| Crystal | Space group | Theory | Result |
|---|---|---|---|
| niobium tetrabromide | Cc | HSE06 | calculated minimum direct band gap 1.30 eV |
| AlGaGd | Pnma | r²SCAN | largest atomic magnetic moment 7.31 μB; volume magnetization μ<sub>0M</sub> 1.45 T; unsigned degree of spin polarisation at E<sub>F</sub> 28 %; ferromagnetic stabilization energy relative to the lowest competing magnetic order 53 meV per magnetic atom |